Computed values

Crystal, Theory, Seebeck coefficient α at 900 K without doping [μV K⁻¹]
ullmannite-type IrSbS, r2SCAN+SOC, 296